Sb2Sc5Sn2 [Cmce, #64]
functional: r2SCAN
occupation n_5s per Sb atom: 1.6
DOS-weighted average of E − EF over occupied Sb 5s states: -9.82 eV
occupation n_5p per Sb atom: 4.0
DOS-weighted average of E − EF over occupied Sb 5p states: -3.00 eV